Computed values

triclinic RbPt(SO4)2 (P-1) by r2SCAN shifted to the HSE06 gap => n(0) 1.95, electronic dielectric constant 3.80, real part of the complex refractive index at 589 nm 2.18, double refraction at long wavelengths 0.453, double refraction for 589 nm light 0.635, absorption threshold for vertical transitions at α = 1 μm⁻¹ 1.81 eV
In0.3125Ga0.6875As/In0.25Al0.75As on InP(001) by HSE06 with spin–orbit coupling => conduction band offset Ec(In0.25Al0.75As) − Ec(In0.3125Ga0.6875As) 0.773 eV, valence band offset Ev(In0.3125Ga0.6875As) − Ev(In0.25Al0.75As) 0.391 eV, calculated band gap Eg of In0.3125Ga0.6875As 0.589 eV, calculated band gap Eg of In0.25Al0.75As 1.753 eV